First-principles data

Q: What does r²SCAN+rVV10 give for Y3Ge5Br (Pmmn)?
A: The volume of the unit cell is 393.7 Å³, the number of atoms in the cell is 18 and the volume per atom is 21.87 Å³.